DFT results

Sc3PdGaAl2Ge2 (Amm2) by r2SCAN → real permittivity ε′ at 633 nm 8.3, absorptive part ε2 of the complex permittivity for 633 nm light 22